DFT (r2SCAN) run on Ba4CaCu2O6(CO3) (Amm2), neutral O vacancy, site 2a at 0 0 0.53, O-rich finished: defect formation energy (no ionic relaxation) = 3.88 eV, variation of the total magnetic moment = 0.0 μB